{"compound": "ZnInAlTe4", "space_group": "I-4", "system": "at 300 K", "method": "r²SCAN+rVV10", "median mean free path of heat carriers [nm]": 96, "median heat-carrier speed [km/s]": 1.8, "τ_median of heat-conducting phonons [ps]": 50}
{"compound": "trigonal Mg2Al2Se5", "space_group": "P-3m1", "system": "600 K", "method": "r²SCAN+rVV10", "median mean free path of heat carriers [nm]": 13, "median heat-carrier speed [km/s]": 2.3, "τ_median of heat-conducting phonons [ps]": 5.6}
{"compound": "monoclinic Mg3Al14O24", "space_group": "Cm", "system": "600 K", "method": "DFT (r2SCAN)", "median mean free path of heat carriers [nm]": 48, "median heat-carrier speed [km/s]": 5.9, "τ_median of heat-conducting phonons [ps]": 7.3}
{"compound": "tetragonal NaZnAs", "space_group": "P4/nmm", "system": "300 K", "method": "DFT (r2SCAN)", "median mean free path of heat carriers [nm]": 7.9, "median heat-carrier speed [km/s]": 2.1, "τ_median of heat-conducting phonons [ps]": 4.2}
{"compound": "monoclinic Ba2CaIn2As4", "space_group": "C2/m", "system": "300 K", "method": "r²SCAN+rVV10", "median mean free path of heat carriers [nm]": 25, "median heat-carrier speed [km/s]": 1.9, "τ_median of heat-conducting phonons [ps]": 11}
{"compound": "CaAl2S4", "space_group": "Fddd", "system": "at 600 K", "method": "DFT (r2SCAN)", "median mean free path of heat carriers [nm]": 10, "median heat-carrier speed [km/s]": 3.2, "τ_median of heat-conducting phonons [ps]": 2.9}
{"compound": "Cu3Mg(OH)6Cl2", "space_group": "P-3m1", "system": "at 300 K", "method": "r²SCAN+rVV10", "median mean free path of heat carriers [nm]": 31, "median heat-carrier speed [km/s]": 2.9, "τ_median of heat-conducting phonons [ps]": 8.7}
{"compound": "NZP-type CsZr2(PO4)3", "system": "300 K", "method": "DFT (r2SCAN)", "median mean free path of heat carriers [nm]": 5.0, "median heat-carrier speed [km/s]": 2.6, "τ_median of heat-conducting phonons [ps]": 2.1}
{"compound": "SnI2O6F2", "space_group": "P21", "system": "at 300 K", "method": "r²SCAN+rVV10", "median mean free path of heat carriers [nm]": 22, "median heat-carrier speed [km/s]": 2.0, "τ_median of heat-conducting phonons [ps]": 9.8}
{"compound": "FeB-type HfSi", "space_group": "Pnma", "system": "at 300 K", "method": "DFT (r2SCAN)", "median mean free path of heat carriers [nm]": 160, "median heat-carrier speed [km/s]": 2.5, "τ_median of heat-conducting phonons [ps]": 69}
{"compound": "cubic Ba2MnZrO6", "space_group": "Fm-3m", "system": "600 K", "method": "r²SCAN+U", "median mean free path of heat carriers [nm]": 31, "median heat-carrier speed [km/s]": 3.3, "τ_median of heat-conducting phonons [ps]": 7.0}
{"compound": "monoclinic LaBiO2Se", "space_group": "P21/m", "system": "600 K", "method": "DFT (r2SCAN)", "median mean free path of heat carriers [nm]": 8.1, "median heat-carrier speed [km/s]": 2.1, "τ_median of heat-conducting phonons [ps]": 3.8}
{"compound": "Ba3Pt2O9", "space_group": "R-3c", "system": "at 300 K", "method": "DFT (r2SCAN)", "median mean free path of heat carriers [nm]": 14, "median heat-carrier speed [km/s]": 2.0, "τ_median of heat-conducting phonons [ps]": 7.4}
{"compound": "rhombohedral CoSi(BO3)2", "space_group": "R-3", "system": "600 K", "method": "r²SCAN+U", "median mean free path of heat carriers [nm]": 17, "median heat-carrier speed [km/s]": 4.9, "τ_median of heat-conducting phonons [ps]": 3.2}
{"compound": "cubic RhPTe", "space_group": "P213", "system": "300 K", "method": "DFT (r2SCAN)", "median mean free path of heat carriers [nm]": 160, "median heat-carrier speed [km/s]": 3.1, "τ_median of heat-conducting phonons [ps]": 46}
{"compound": "hexagonal Cs3Mo2Br9", "space_group": "P63/mmc", "system": "300 K", "method": "r²SCAN+U+rVV10", "median mean free path of heat carriers [nm]": 9.8, "median heat-carrier speed [km/s]": 1.3, "τ_median of heat-conducting phonons [ps]": 6.8}
{"compound": "BaCu2Si2O7", "space_group": "Pnma", "system": "at 300 K", "method": "DFT (r2SCAN)", "median mean free path of heat carriers [nm]": 24, "median heat-carrier speed [km/s]": 2.6, "τ_median of heat-conducting phonons [ps]": 9.6}
{"compound": "hexagonal CaRh3B2", "space_group": "P6/mmm", "system": "600 K", "method": "DFT (r2SCAN)", "median mean free path of heat carriers [nm]": 12, "median heat-carrier speed [km/s]": 3.2, "τ_median of heat-conducting phonons [ps]": 4.4}
{"compound": "stannite-type Cu2CdSnSe4", "system": "300 K", "method": "DFT (r2SCAN)", "median mean free path of heat carriers [nm]": 230, "median heat-carrier speed [km/s]": 2.0, "τ_median of heat-conducting phonons [ps]": 110}
{"compound": "orthorhombic Cu2RhF6", "space_group": "Pnnm", "system": "300 K", "method": "DFT (r2SCAN)", "median mean free path of heat carriers [nm]": 13, "median heat-carrier speed [km/s]": 1.9, "τ_median of heat-conducting phonons [ps]": 5.4}
{"compound": "orthorhombic BaGa2O4", "space_group": "Ama2", "system": "300 K", "method": "DFT (r2SCAN)", "median mean free path of heat carriers [nm]": 2.3, "median heat-carrier speed [km/s]": 2.0, "τ_median of heat-conducting phonons [ps]": 1.4}
{"compound": "orthorhombic Mg2HgS3", "space_group": "Fdd2", "system": "300 K", "method": "DFT (r2SCAN)", "median mean free path of heat carriers [nm]": 22, "median heat-carrier speed [km/s]": 1.8, "τ_median of heat-conducting phonons [ps]": 19}
{"compound": "orthorhombic Cs2Pd3Se4", "space_group": "Fmmm", "system": "300 K", "method": "r²SCAN+rVV10", "median mean free path of heat carriers [nm]": 15, "median heat-carrier speed [km/s]": 1.4, "τ_median of heat-conducting phonons [ps]": 10}
{"compound": "β-LiFePO4", "system": "300 K", "method": "r²SCAN+U", "median mean free path of heat carriers [nm]": 20, "median heat-carrier speed [km/s]": 3.5, "τ_median of heat-conducting phonons [ps]": 5.4}